DFT results

r2SCAN meta-GGA predicts that Cu₂NiSnS₄ (copper nickel tin sulfide) in P1 has a log moment slope with log volume of 0.72 and a hydrostatic bulk modulus of 75.8 GPa.

r2SCAN meta-GGA gives Co₈HfNb₃ in R3m a log moment slope with log volume of 1.31 and a hydrostatic bulk modulus of 202 GPa.

r2SCAN meta-GGA predicts that Ir₄V₃W in Cmmm has a log moment slope with log volume of 9.12 and a hydrostatic bulk modulus of 305 GPa.

r2SCAN meta-GGA gives OPdTi₃ in Pm-3m a log moment slope with log volume of 3.99 and a hydrostatic bulk modulus of 182 GPa.

r2SCAN+rVV10 gives BiCaLa in I4/mmm a log moment slope with log volume of 1.36 and a hydrostatic bulk modulus of 39.4 GPa.

r2SCAN meta-GGA gives AuMnZn in P-62m a log moment slope with log volume of 0.30 and a hydrostatic bulk modulus of 109 GPa.

r2SCAN meta-GGA gives Co₇V in Fm-3m a log moment slope with log volume of 0.96 and a hydrostatic bulk modulus of 178 GPa.

r2SCAN meta-GGA gives MnRh₄Ti₃ in P4/mmm a log moment slope with log volume of 0.37 and a hydrostatic bulk modulus of 196 GPa.

r2SCAN meta-GGA predicts that FeHf₂Ru in P4/mmm has a log moment slope with log volume of 3.52 and a hydrostatic bulk modulus of 180 GPa.

r2SCAN meta-GGA gives ruthenarsenite (ruthenium arsenide) a log moment slope with log volume of 1.63 and a hydrostatic bulk modulus of 186 GPa.

r2SCAN meta-GGA gives Co₅Mn in P-62m a log moment slope with log volume of 0.48 and a hydrostatic bulk modulus of 195 GPa.

r2SCAN meta-GGA predicts that Ni₇Pt₄ in P-1 has a log moment slope with log volume of 0.85 and a hydrostatic bulk modulus of 213 GPa.